ZrSn3S6Te2 (space group Cm), Cl substituting for S (site 2 of 4), 1 in 12 by r²SCAN => substitution energy E_sub -0.65 eV
TiIrAu (space group #12), Ag on the Ir site, 1 in 12 by SOGGA (remark: doubtful: it includes the strain energy of another functional's geometry) => substitution energy E_sub 1.00 eV